We ran r2SCAN+rVV10 on amorphous Sn64Zn25Ge11 oxide (remark: a learned potential made the glass) and found that its density is 6.230 g/cc, its Young's modulus E is 117.620 GPa, its ⟨CN_cation⟩ is 5.398, its average nearest-neighbor bond length is 2.031 Å and its formation energy per atom is -1.712 eV atom⁻¹.